intermetallic TiPd<sub>6</sub>Au<sub>2</sub> (Fmmm, orthorhombic) by DFT-r2SCAN => CIELAB lightness L* 84, CIE 1976 a* coordinate -1, b* -1, C* 1
Ti<sub>2</sub>Rh<sub>2</sub>CoCuAl<sub>2</sub> (P-4m2, tetragonal) by DFT-r2SCAN => E<sub>form</sub> -0.77 eV per atom
intermetallic Ti<sub>2</sub>Ir<sub>3</sub>Al<sub>2</sub> (R-3m, rhombohedral) by DFT-r2SCAN => imaginary part of the dielectric constant due to interband transitions at 0.5 eV 30, imaginary part of the dielectric constant due to interband transitions at 0.75 eV 12, imaginary part of the dielectric constant due to interband transitions at 1 eV 9.6, imaginary part of the dielectric constant due to interband transitions at 1.25 eV 13, imaginary part of the dielectric constant due to interband transitions at 1.5 eV 20, imaginary part of the dielectric constant due to interband transitions at 2 eV 19
Be<sub>2</sub>C (beryllium carbide) (Fm-3m, cubic), interstitial Li by r2SCAN with HSE06 band edges => donor level (1+/0) above E<sub>v</sub> 1.89 eV, donor level (1+/0) below E<sub>c</sub> 0.02 eV
thallium platinum selenide (TlPt<sub>2</sub>Se<sub>3</sub>) (P-3m1, trigonal) by r2SCAN+SOC (remark: The undoped crystal's own electrons and holes change the coefficient by 10 μV/K or more up to 10¹⁸ per cm³ at 600 K and up to 10¹⁹ at 900 K, and the second set's often at heavier doping and lower temperature too. Those values hang on the gap, and on giving electrons and holes the same relaxation time. r2SCAN usually makes a gap too narrow. HSE06 gives these bands a gap of 0.92 eV) => intrinsic σ/τ at 600 K 0.022 ×10¹⁸ per Ω m s, intrinsic σ/τ at 900 K 0.36 ×10¹⁸ per Ω m s
niobium nickel silicide (NbNi<sub>3</sub>Si<sub>2</sub>) (C2/m, monoclinic) by DFT-r2SCAN => Ni–Si nearest-neighbor distance 2.15 angstrom, Nb–Si nearest-neighbor distance 2.72 angstrom
ZnSb<sub>2</sub>O<sub>6</sub> (zinc antimonate) (P4<sub>2</sub>/mnm, tetragonal) by DFT-r2SCAN => vibrational contribution to the free energy at 50 K 72 meV atom⁻¹, vibrational contribution to the free energy at 100 K 71 meV atom⁻¹, vibrational contribution to the free energy at 200 K 64 meV atom⁻¹, vibrational contribution to the free energy at 298 K 49 meV atom⁻¹, vibrational contribution to the free energy at 600 K -30 meV atom⁻¹, vibrational contribution to the free energy at 1000 K -189 meV atom⁻¹
intermetallic K<sub>2</sub>NaAlBi<sub>2</sub> (Ibam, orthorhombic) by r2SCAN shifted to the HSE06 gap+SOC => long-wavelength index of refraction 3.15, electronic part of the relative permittivity (ε<sub>el</sub>) 9.90, n(589 nm) 3.40, Δn (long-wavelength limit) 0.307, birefringence at a wavelength of 589 nm 0.626, direct-transition absorption onset at α = 1 × 10⁴ cm⁻¹ 0.85 eV
intermetallic SrRh<sub>6</sub>Sn<sub>6</sub> (Immm, orthorhombic) by DFT-r2SCAN => unscreened free-carrier plasma energy ħω_p 4.07 eV, lowest principal unscreened plasma frequency 1.83 eV, lowest-energy plasmon 15.17 eV, absorptance averaged over the solar spectrum in the opaque limit 43 %, daylight transmittance of a 10 nm film 28 %, width of the hyperbolic region 0.65 eV
intermetallic Sr<sub>2</sub>Mg<sub>5</sub>In<sub>5</sub> (Pmmm, orthorhombic) by DFT-r2SCAN => reflectivity at 450 nm 68 %, reflectivity at 550 nm 67 %, reflectivity at 633 nm 69 %, reflectivity at 650 nm 69 %
intermetallic Ag<sub>2</sub>Cu<sub>7</sub>Al<sub>3</sub> (Imm2, orthorhombic), (0 1 0) surface plane, 5.5 Å thick by DFT-HSE06 (remark: doubtful: it includes the strain energy of another functional's geometry) => specific surface energy 1.60 J/m^2
intermetallic ZrPd<sub>2</sub>Zn<sub>3</sub> (P6/mmm, hexagonal) by DFT-r2SCAN => real dielectric function ε<sub>1</sub>(633 nm) -1.9, ε<sub>2</sub> at 633 nm 16
indium aluminum tin fluoride (InAlSnF<sub>6</sub>) (Cm, monoclinic) by r2SCAN+rVV10 and r2SCAN => stiffness matrix element C<sub>46</sub> -1.7 GPa
GaAlTe2 (P-6m2), at 600 K by r2SCAN+rVV10 => 50% thermal conductivity accumulation frequency 50 cm^-1, 90% thermal conductivity accumulation frequency 83 cm^-1
C<sub>9</sub>H<sub>15</sub>NO<sub>7</sub> (Cc, monoclinic) by r2SCAN+rVV10 => H–O nearest-neighbor distance 1.00 angstrom, H–N nearest-neighbor distance 1.03 angstrom, C–H nearest-neighbor distance 1.09 angstrom, C–O nearest-neighbor distance 1.23 angstrom
silver tantalum oxide (Ag<sub>2</sub>Ta<sub>2</sub>O<sub>7</sub>) (Fd-3m, cubic) by DFT-r2SCAN => mean net atomic charge of Ag from Bader analysis 1.05 e, mean net atomic charge of Ta from Bader analysis 3.08 e, mean net atomic charge of O from Bader analysis -1.18 e